A freestanding sheet of monoclinic VPtS₂Se₂ (space group C2/m) (1L nanosheet) was studied in PBEsol+DMFT, where its Sommerfeld coefficient equals 14.832 mJ/(mol K²).
hexagonal Co₄PdNi (space group P6̄m2) was studied in PBEsol+DMFT, where its Sommerfeld coefficient equals 105.96 mJ/(mol K²).
tetragonal Ti₆Mn₄CoPd (space group I4/mmm) was studied in PBEsol+DMFT, where its Sommerfeld coefficient equals 27.26 mJ/(mol K²).
cubic TiTaFeCo (space group F4̄3m) (-2% equibiaxial strain in (001)) was studied in PBEsol+DMFT, where its Sommerfeld coefficient equals 19.976 mJ/(mol K²).
Within PBEsol+DMFT, PdNiTe (space group Pnma) is found to have a Sommerfeld coefficient of 4.152 mJ/(mol K²).
Within PBEsol+DMFT, cubic nickel monoaluminide (NiAl) (space group P2₁3) is found to have a Sommerfeld coefficient of 1.776 mJ/(mol K²).
hexagonal ErV₂ (space group P6/mmm) was studied in PBEsol+DMFT, where its Sommerfeld coefficient equals 10.383 mJ/(mol K²).
tetragonal ZrPdAg (space group I4mm) was studied in PBEsol+DMFT, where its Sommerfeld coefficient equals 3.300 mJ/(mol K²).
Within PBEsol+DMFT, CrAs2 (space group P63/mmc) is found to have a Sommerfeld coefficient of 1.656 mJ/(mol K²).
Co2PdPtMn8 (space group C2/m) (on the lattice of Co2PdPtNi8) was studied in PBEsol+DMFT, where its Sommerfeld coefficient equals 112.06 mJ/(mol K²).
Within PBEsol+DMFT, monoclinic Co₂Pt₂Rh₃ (space group Cm) is found to have a Sommerfeld coefficient of 65.450 mJ/(mol K²).
The (001) surface plane of tetragonal Rh₂Zn (space group I4/mmm) (5.5 Å thick film) was studied in PBEsol+DMFT, where its Sommerfeld coefficient equals 36.03 mJ/(mol K²).
Within PBEsol+DMFT, SrCuRhSb2 (space group P4/nmm) is found to have a Sommerfeld coefficient of 5.645 mJ/(mol K²).
Within PBEsol+DMFT, the (100) surface plane of tetragonal CaCoNiGe₂ (space group I4̄m2) (5.9 Å thick film) is found to have a Sommerfeld coefficient of 18.510 mJ/(mol K²).
Within PBEsol+DMFT, D019 Fe₃Ge (space group P6₃/mmc) is found to have a Sommerfeld coefficient of 93.24 mJ/(mol K²).
δ′-Ti2N (space group I41/amd) (+0.75% biaxial strain in the (110) plane) was studied in PBEsol+DMFT, where its Sommerfeld coefficient equals 3.633 mJ/(mol K²).
Within PBEsol+DMFT, tetragonal NiZrGeAs (space group P4/nmm) (sheared by +1.5% between the [110] and [001] axes) is found to have a Sommerfeld coefficient of 7.656 mJ/(mol K²).
Within PBEsol+DMFT, BaPd2Sn (space group R-3m) is found to have a Sommerfeld coefficient of 5.744 mJ/(mol K²).
Within PBEsol+DMFT, tetragonal Zr₄CrZn₃ (space group P4/mmm) is found to have a Sommerfeld coefficient of 16.824 mJ/(mol K²).
Within PBEsol+DMFT, tetragonal TaRh (space group P4/mmm) is found to have a Sommerfeld coefficient of 3.430 mJ/(mol K²).
orthorhombic Co₂Ru₄Ge₂Si (space group Amm2) was studied in PBEsol+DMFT, where its Sommerfeld coefficient equals 68.310 mJ/(mol K²).
rhombohedral Rh₄Pt (space group R3̄m) (at the lattice parameters of Rh₄Ni) was studied in PBEsol+DMFT, where its Sommerfeld coefficient equals 16.180 mJ/(mol K²).
Within PBEsol+DMFT, the (110) surface of Ta2Mo (space group I4/mmm) (4.5 Å film) is found to have a Sommerfeld coefficient of 8.889 mJ/(mol K²).
MAX-phase Ti₂GaN (uniaxial strain ε = +0.8% along [11̄00]) was studied in PBEsol+DMFT, where its Sommerfeld coefficient equals 5.440 mJ/(mol K²).